We ran HSE06+D3 on a two-dimensional (2D) nanosheet of Mo2SSe2Te in #8 (4 ML) and found that its cleavage energy is 0.3 J/m2.
We ran HSE06 on dipotassium ditelluride (KTe) in #55 and found that its calculated smallest direct gap is 1.571 eV.
We ran r²SCAN on La3STe2 in #164 and found that its superconducting temperature at other mu star (0.10) is 0.82 K and its superconducting temperature at other mu star (0.16) is 0.18 K.
When FeO24P6W3 in #1 is calculated with r2SCAN+U, the mean Bader basin volume (Fe) is 7.3 Å³, the mean Bader basin volume (W) is 9.6 Å³, the mean Bader basin volume (P) is 2.8 Å³ and the mean Bader basin volume (O) is 16.1 Å³.